According to r2SCAN meta-GGA, K₃LiSiO₄ (space group P2₁/c, #14) has an incompressibility of 40 GPa. According to r²SCAN with HSE06 band edges, the v_Sr defect in Ba₃SrO₄ (space group Cmmm, #65) (remark: further charges may be stable) has a full width at half maximum of the emission band at 300 K for electron capture at charge -1 of 0.52 eV. According to r²SCAN+rVV10, Ga (010)/monazite-type LaPO₄ (001) (remark: this method failed a lab check: a work of adhesion's change between two substrates) has an interface separation energy of 0.63 J/m^2, a work of adhesion Wad (at most 2γ_metal) of 0.63 J/m^2 and a wetting angle of 122 degrees. At the r2SCAN meta-GGA level, Ba2Cu2HfS5 (space group C2/m) shows a minimum copper–sulfur bond distance d_min of 2.31 Å, a minimum hafnium–sulfur bond distance d_min of 2.55 Å and a minimum barium–sulfur bond distance d_min of 3.05 Å. According to r2SCAN meta-GGA, ZrNbMn₂ (space group P4/mmm, #123) has a ρλ along the worst axis of 15.3 ×10⁻¹⁶ Ω m² and a spin polarization P of the electric current of 9 %. At the r2SCAN meta-GGA level, the (311) surface of Ta2O5 (space group C2/m) shows a γ_surf of 0.82 J/m^2. At the r2SCAN meta-GGA level, La₂AuSi₂ (space group C2/m, #12) shows a B of 75.0 GPa. According to r2SCAN meta-GGA, La₂Ni₃ZnP₄ (space group P4̄m2, #115) has a real part of the dielectric constant at a wavelength of 633 nm of 6.0 and an Im(ε) at 633 nm of 17. According to r²SCAN + spin-orbit coupling, Li₂AgAlF₆ (space group R3, #146) has a spin splitting of the valence band of 14 meV, a valence-band spin-splitting coefficient α of 0.07 eV Å and a conduction-band spin splitting of 0.00 meV. At the r²SCAN with HSE06 band edges level, the Hᵢ defect in Ca₂(Se₂O₅)(SeO₃) (space group P1̄, #2) (defect formation energy minimized over growth conditions) shows an energy of formation for net charge +1 with the electron chemical potential at the VBM of -1.83 eV, an energy of formation for net charge 0 with the electron chemical potential at the VBM of 1.40 eV and an energy of formation for net charge -1 with the electron chemical potential at the VBM of 4.39 eV. At the r²SCAN+rVV10 level, C18H12Br5Fe2N6S6 (space group R3) shows an opposite-spin valence band edge below the VBM of 0.01 eV and an opposite-spin conduction band edge above the CBM of 1.54 eV. According to r2SCAN meta-GGA, Sc2CoZn3 (space group R-3m) has a real part of the dielectric constant at a wavelength of 633 nm of -8.4 and an Im(ε) at 633 nm of 19. According to r2SCAN meta-GGA, SrMn2Pt3 (space group P6/mmm) has a free-carrier plasma energy without interband screening of 3.71 eV, a lowest bare plasma energy over all polarisations of 3.55 eV, a localized surface plasmon resonance quality factor −ε1/ε2 at 633 nm of 0.14, an opaque-surface solar absorptance α_sol of 41 %, a daylight transmittance of a 10 nm film of 24 % and a spectral width of the hyperbolic regime of 0.00 eV. At the HSE06 + spin-orbit coupling level, rhombohedral Sb₂Te₃ (space group R3̄m, #166) shows a Seebeck coefficient along c at zero doping and T = 600 K of 278 μV K⁻¹ and a Seebeck coefficient along c at zero doping and T = 900 K of 228 μV K⁻¹. According to r2SCAN meta-GGA, Ni₆Sb₂P (space group P6̄2m, #189) has a Ni 3d orbital occupancy per atom of 8.9, a mean energy of the filled nickel 3d states measured from the Fermi level of -2.36 eV, a Sb 5s orbital occupancy per atom of 1.7, a mean energy of the filled antimony 5s states measured from the Fermi level of -10.79 eV, a Sb 5p orbital occupancy per atom of 3.7 and a mean energy of the filled antimony 5p states measured from the Fermi level of -4.76 eV. At the G₀W₀@r²SCAN level, Li₄(OH)₃Br (space group P2₁/m, #11) shows a calculated smallest vertical QP gap minus fundamental QP gap (G₀W₀ without e–h interaction) of 0.00 eV.